| Compound | Space group | Case | Theory | Result |
|---|---|---|---|---|
| rock-salt BaS | Fm-3m | -1.5% biaxial strain in the (111) plane | PBEsol on HSE06 bands + spin-orbit coupling | electron mobility at 300 K (mean over directions) 42.78 cm²/(V s); electron mobility at 300 K (in the strained plane, on average) 43.06 cm²/(V s); electron mobility at 300 K (normal to the strained plane) 42.24 cm²/(V s) |
| gamma-VH2 | Fm-3m | - | PBEsol | formation energy -0.3 eV/atom |